Zr2PdPtCu2Al2 [P-4m2]
functional: r2SCAN meta-GGA
volume of the conventional unit cell (8 atoms): 126.9 Å³
volume per atom: 15.86 Å³

Ca2La4Sn2ON [I4/mmm]
functional: r2SCAN meta-GGA
volume of the conventional unit cell: 505.8 Å³
number of atoms in the cell: 20
volume per atom: 25.29 Å³